Computed values

| compound | symmetry | theory | result | measured |
|---|---|---|---|---|
| Ca8Bi4H2O | I4/mmm, no. 139 | r2SCAN shifted to the HSE06 gap + SOC | static refractive index n(0) 3.01; high-frequency dielectric constant ε_∞ 9.05; refractive index at 589 nm 3.69; birefringence in the long-wavelength limit 0.083; birefringence at 589 nm 0.044; direct absorption onset at α = 1 μm⁻¹ 1.31 eV | - |
| Rb2NaAlH6 | Fm-3m | r2SCAN shifted to the HSE06 gap | static refractive index n(0) 1.76; high-frequency dielectric constant ε_∞ 3.09; refractive index at 589 nm 1.80; Abbe number (ν_d) 26; direct absorption onset at α = 1 μm⁻¹ 4.90 eV; calculated blueshift of the absorption onset from the bandgap 1.59 eV | - |
| K2GeSe2S | P-1, no. 2 | r2SCAN+rVV10 shifted to the HSE06 gap | static refractive index n(0) 2.05; high-frequency dielectric constant ε_∞ 4.19; refractive index at 589 nm 2.14; birefringence in the long-wavelength limit 0.188; birefringence at 589 nm 0.227; Abbe number (ν_d) 15 | - |
| BaCaSn | P4/nmm, no. 129 | r2SCAN shifted to the HSE06 gap | static refractive index n(0) 3.65; high-frequency dielectric constant ε_∞ 13.3; refractive index at 589 nm 3.73; birefringence in the long-wavelength limit 0.148; birefringence at 589 nm 0.428; direct absorption onset at α = 1 μm⁻¹ 0.67 eV | - |
| Tl3Ce2NpS6 | C2/m | r2SCAN+rVV10 shifted to the HSE06 gap | static refractive index n(0) 2.46; high-frequency dielectric constant ε_∞ 6.05; refractive index at 589 nm 2.62; birefringence in the long-wavelength limit 0.069; birefringence at 589 nm 0.124; direct absorption onset at α = 1 μm⁻¹ 2.51 eV | - |
| Li2SbAsS4 | Imma, no. 74 | r2SCAN shifted to the HSE06 gap | static refractive index n(0) 3.38; high-frequency dielectric constant ε_∞ 11.4; refractive index at 589 nm 4.29; birefringence in the long-wavelength limit 0.091; birefringence at 589 nm 0.104; direct absorption onset at α = 1 μm⁻¹ 2.06 eV | - |
| NbFeSb half-Heusler | - | r2SCAN shifted to the HSE06 gap | static refractive index n(0) 4.28; high-frequency dielectric constant ε_∞ 18.3; refractive index at 589 nm 5.48; direct absorption onset at α = 1 μm⁻¹ 2.15 eV; calculated blueshift of the absorption onset from the bandgap 0.89 eV; direct absorption onset at α = 10 μm⁻¹ 2.58 eV | - |
| BaMnF4 | Cmc21, no. 36 | r2SCAN+U shifted to the HSE06 gap | static refractive index n(0) 1.52; high-frequency dielectric constant ε_∞ 2.32; refractive index at 589 nm 1.53; birefringence in the long-wavelength limit 0.019; birefringence at 589 nm 0.020; Abbe number (ν_d) 76 | refractive index = 1.502 (middle principal value) |
| Li2SeCl6 | R-3, no. 148 | r2SCAN+rVV10 shifted to the HSE06 gap | static refractive index n(0) 2.20; high-frequency dielectric constant ε_∞ 4.83; refractive index at 589 nm 2.34; birefringence in the long-wavelength limit 0.047; birefringence at 589 nm 0.056; Abbe number (ν_d) 11 | - |
| C8H6BrNS2 | P21, no. 4 | r2SCAN+rVV10 shifted to the HSE06 gap | static refractive index n(0) 1.96; high-frequency dielectric constant ε_∞ 3.84; refractive index at 589 nm 2.04; birefringence in the long-wavelength limit 0.552; birefringence at 589 nm 0.666; Abbe number (ν_d) 15 | - |
| trigonal Bi2Ge2Te5 | - | r2SCAN+rVV10 shifted to the HSE06 gap | static refractive index n(0) 5.75; high-frequency dielectric constant ε_∞ 33.1; refractive index at 589 nm 6.12; birefringence in the long-wavelength limit 0.230; birefringence at 589 nm 0.283; direct absorption onset at α = 1 μm⁻¹ 1.08 eV | - |
| Rb3ScPu2Te6 | C2/m | r2SCAN+rVV10 shifted to the HSE06 gap | static refractive index n(0) 2.41; high-frequency dielectric constant ε_∞ 5.81; refractive index at 589 nm 2.67; birefringence in the long-wavelength limit 0.224; birefringence at 589 nm 0.402; direct absorption onset at α = 1 μm⁻¹ 2.21 eV | - |
| Cs2MgZn2Se4 | C2/m, no. 12 | r2SCAN+rVV10 shifted to the HSE06 gap | static refractive index n(0) 2.26; high-frequency dielectric constant ε_∞ 5.09; refractive index at 589 nm 2.37; birefringence in the long-wavelength limit 0.066; birefringence at 589 nm 0.080; Abbe number (ν_d) 15 | - |
| Pb2V3O9 | P1 | r2SCAN+U shifted to the HSE06 gap | static refractive index n(0) 2.21; high-frequency dielectric constant ε_∞ 4.88; refractive index at 589 nm 2.28; birefringence in the long-wavelength limit 0.045; birefringence at 589 nm 0.051; Abbe number (ν_d) 23 | - |
| MgInF3 | Pm-3m | r2SCAN shifted to the HSE06 gap | static refractive index n(0) 1.88; high-frequency dielectric constant ε_∞ 3.53; refractive index at 589 nm 1.95; Abbe number (ν_d) 16; direct absorption onset at α = 1 μm⁻¹ 4.07 eV; calculated blueshift of the absorption onset from the bandgap 0.37 eV | - |
| Zn2Fe3VO8 | C2/m, no. 12 | r2SCAN+U shifted to the HSE06 gap | static refractive index n(0) 2.21; high-frequency dielectric constant ε_∞ 4.86; refractive index at 589 nm 2.66; birefringence in the long-wavelength limit 0.096; birefringence at 589 nm 0.836; direct absorption onset at α = 1 μm⁻¹ 2.08 eV | - |
| Ba4Mg3H14 | P-62m, no. 189 | r2SCAN shifted to the HSE06 gap | static refractive index n(0) 1.91; high-frequency dielectric constant ε_∞ 3.66; refractive index at 589 nm 1.98; birefringence in the long-wavelength limit 0.027; birefringence at 589 nm 0.033; Abbe number (ν_d) 19 | - |